First-principles data

We ran hybrid HSE06, quasi-harmonic to first order, at constant pressure, with the electrons' part, if any on ilmenite-type ZnMnO3 and found that its HSE06 isobaric heat capacity at room temperature is 92.5 J/(mol K). When MnGeO4 (Cmmm) is calculated with hybrid HSE06, quasi-harmonic to first order, at constant pressure, with the electrons' part, if any, the HSE06 isobaric heat capacity at room temperature is 102.0 J/(mol K).